DFT results

formula	symmetry	method	mean longitudinal polar phonon [meV]
Sr4GeN4	C2/c	r2SCAN meta-GGA	51
CdSc₂S₄	Fd-3m, cubic	r2SCAN meta-GGA	42